DFT results

Within r2SCAN meta-GGA, tetragonal CaCoZnP (P4/nmm) is found to have an ε1 at 633 nm of -8.3 and a dielectric loss factor ε″ at 633 nm wavelength of 9.9.

Within HSE06 + SOC, the AlxGa1−xP (x = 0.5)/AlxGa1−xP (x = 0.8125) heterojunction, strained to GaP (001) is found to have an electron barrier from the first layer into the second layer of -0.186 eV, a hole barrier from the first layer into the second layer of 0.181 eV, a theoretical bandgap of the first layer of 2.213 eV and a theoretical bandgap of the second layer of 2.208 eV.

hexagonal Ca6RhSb2 (P-62m) was studied in r2SCAN+rVV10, where its principal EFG component Vzz at the Rh site equals 3.94 ×10²¹ V/m², its (Vxx − Vyy)/Vzz at the Rh site equals 0.00, its principal EFG component Vzz at the Sb site equals -1.54 ×10²¹ V/m², its (Vxx − Vyy)/Vzz at the Sb site equals 0.00, its abs(CQ) for Sb equals 20.2 MHz and its highest NQR transition frequency for Sb equals 6.07 MHz.

rhombohedral ScS2 (R3m) was studied in rev-vdW-DF2, where its density equals 2.76 g/cc and its E_hull (compound itself excluded from the hull) equals 368 meV per atom.

Within r2SCAN meta-GGA, rhombohedral Zr2GeAs (R-3m) is found to have an electronic DOS at the Fermi energy of 0.42 per eV per atom.

hexagonal YTlSSe (P-6m2) (uniaxial strain ∥ [0001]: -2.4%) was studied in r2SCAN meta-GGA, where its mean transverse normal strain equals 0.661 %.

amorphous Zr90Hf10 oxide was studied in r2SCAN meta-GGA (remark: a learned potential made the glass), where its static dielectric constant equals 25.274.

Within r2SCAN+rVV10, FeOs2O8 (P-3) is found to have a saturation magnetisation μ_0M_s of 0.15 T and a Fermi-level spin polarization of -100 %.